Simulation summary

- ThRuI (thorium ruthenium iodide) [No. 164]: r²SCAN cell volume (6 atoms) 191.5 Å³
- TlPbI3 [Cmcm]: GGA-PBEsol cell volume 792.8 Å³, number of atoms in the cell 20
- B20 CoSi [P213]: vdW-DF2 cell volume 92.30 Å³, number of atoms in the cell 8
- C10H12CuN4O4 [No. 14]: r²SCAN+rVV10 cell volume (62 atoms) 576.6 Å³
- Y-Fe compound YFe3 [No. 166]: r²SCAN+D4 cell volume (hexagonal axes) 563.0 Å³, number of atoms in the cell 36
- Cs12Ag5BiCuV5Te24 [No. 1]: r²SCAN+rVV10 cell volume 1871 Å³, number of atoms in the cell 48
- MgSiO3 [Ibam]: r²SCAN cell volume 558.1 Å³, number of atoms in the cell 40, volume per atom 13.95 Å³
- Ca4SbI5 [No. 139]: PBE+D3(BJ) cell volume (Z = 2) 808.3 Å³
- BiGaWO6 (bismuth gallium tungsten oxide) [No. 149]: r²SCAN cell volume (Z = 1) 114.8 Å³
- Li2MnHfO4 (lithium manganese hafnium oxide) [No. 91]: r²SCAN+U cell volume (Z = 4) 330.9 Å³
- Ta3Fe3N (tantalum iron nitride) [No. 227]: r²SCAN cell volume 1476 Å³, number of atoms in the cell 112
- CoNiP (cobalt nickel phosphide) [No. 216]: r²SCAN cell volume 137.5 Å³, number of atoms in the cell 12